DFT results

* monoclinic CaTeO<sub>3</sub> in P2<sub>1</sub>/c, No. 14: HSE06 theoretical E<sub>gap</sub> 4.44 eV
* orthorhombic Sn<sub>7</sub>GeO<sub>16</sub> in Immm, No. 71, 300 K: r2SCAN third-order anharmonic force in classically sampled thermal configurations as a percent of the harmonic force 13, four-phonon scattering as a percentage of all scattering of heat-carrying phonons 4
* triclinic ZnC<sub>8</sub>O<sub>4</sub>F<sub>4</sub>·4H<sub>2</sub>O in P-1, No. 2: r²SCAN+rVV10 shifted to the HSE06 gap static index of refraction (electronic only) 1.68, electronic contribution to the dielectric constant 2.81, real refractive index (589 nm) 1.71, static electronic birefringence 0.282, birefringence value (Δn) at λ = 589 nm 0.318, V<sub>d</sub> 26
* trigonal FrAu<sub>3</sub>S<sub>2</sub> in P-3m1, No. 164: r²SCAN+rVV10 Fr-site V<sub>zz</sub> 11.9 ×10²¹ V/m², η of the EFG at Fr 0.00, S-site V<sub>zz</sub> -0.78 ×10²¹ V/m², η of the EFG at S 0.00, S quadrupolar coupling constant C<sub>Q</sub> (absolute value) 1.30 MHz, highest S NQR frequency 0.651 MHz
* La3CoAl2O9 in P-3m1: r²SCAN+U K<sub>0</sub> 214 GPa
* trigonal Sr<sub>3</sub>SeS<sub>2</sub> in P-3m1, No. 164: r²SCAN+rVV10 specific heat c<sub>v</sub> at 298 K 0.352 J/g·K
* tetragonal La<sub>2</sub>Sb in I4/mmm, No. 139: r²SCAN+rVV10 d(log moment)/d(log volume) 2.30, K 55.0 GPa
* tetragonal In<sub>3</sub>AlP<sub>2</sub>Sb<sub>2</sub> in P-4m2, No. 115: r2SCAN cell volume per atom 28.5 Å³ per atom
* rhombohedral Hf<sub>3</sub>Zn<sub>7</sub>Al<sub>2</sub> in R-3m, No. 166: r2SCAN saturation magnetization 0.009 T, spin polarization at E<sub>F</sub> 13 %
* orthorhombic CoMnCrO<sub>4</sub> in Imma, No. 74: r²SCAN+U distance to the convex hull 75 meV atom⁻¹, mass density 5.29 g cm⁻³
* tetragonal MgZnSe<sub>2</sub> in P-4m2, No. 115, free carriers (electrons): PBEsol on HSE06 bands charge-carrier drift mobility μ at a temperature of 300 K 450 cm2/V·s, weighted mobility (T = 300 K) 32 cm2/V·s, diffusion coefficient D at 300 K 12 cm²/s, carrier momentum relaxation time τ<sub>m</sub> at T = 300 K 46 fs, percent of resistivity from LA and TA phonons (rounded to the nearest 5%) 0.00, conductivity mass (300 K) 0.18 m_0
* amorphous P8Se92: r2SCAN (remark: a learned potential made the glass) static dielectric constant ε<sub>0</sub> 8.884